DFT results

Crystal	Symmetry	System	Functional	Remark	Result
intermetallic Ag3In2	#164	-	PBEsol	-	lowest Γ-point phonon frequency excluding acoustic modes (imaginary reported as negative) 56.92 1/cm
copper iron rhodium sulfide CuFe2Rh3S8	#160	-	r²SCAN	-	average on-site force constant of Cu 91 N/m; average on-site force constant of Fe 137 N/m; average on-site force constant of Rh 246 N/m; average on-site force constant of S 168 N/m
strontium hafnium oxide Sr2Hf3O8	#12	O vacancy defect, Wyckoff 4i, at 0.4 0 0.54 in direct coordinates	DD-RSH-CAM	further charges may be stable	double donor level (2+/+) above Ev 4.58 eV; double donor level (2+/+) below Ec 3.06 eV; donor level (+/0) above Ev 5.44 eV; donor level (+/0) below Ec 2.20 eV
(100)-oriented manganese distannide surface	#140	Sn termination above Mn	r²SCAN	-	work function φ 4.33 eV
Im-3m Cr(100) on P42/mnm MnO2(100)	-	-	r2SCAN+rVV10 with HSE06 band edges	this method failed a lab check: a barrier's change between two metals on one substrate	Ec − EF at the interface 0.02 eV; EF − Ev at the interface 1.76 eV
ordered In2Se2.5S0.5	#8	-	r2SCAN+D3(BJ)	-	atomic volume 25.5 Å3/atom
iron cobalt antimonide FeCoSb6	#12	-	r²SCAN	-	first-neighbor distance r(Co–Sb) 2.53 angstrom; first-neighbor distance r(Fe–Sb) 2.56 angstrom
KScTe4	P4/nbm	-	r2SCAN with the gap of HSE06, with independent particles	-	extinction coefficient κ of the film at a wavelength of 365 nm 1.77; film RI at 365 nm 2.85
(100)-oriented Aurivillius-phase Bi2W2O9 surface	#60	a half layer of O termination above O and W, from the bulk band edges	HSE06	-	surface electron affinity χ 5.24 eV
Ga3O3(AsO4)	#160	-	r²SCAN	-	Bader volume averaged over Ga sites 7.9 Å³; Bader volume averaged over As sites 7.4 Å³; Bader volume averaged over O sites 13.7 Å³
intermetallic Li2MgPd4Al	#166	-	r²SCAN	-	absorption cross section per unit volume of a small sphere in water from 400 to 700 nm 25 μm²/μm³; absorption cross section per unit volume of a small sphere in water from 700 to 1350 nm 4.3 μm²/μm³
intermetallic CoPtCu2	#99	-	MACE-MPA-0 (machine-learned potential)	without LO-TO splitting	highest optical phonon frequency at Γ 227 1/cm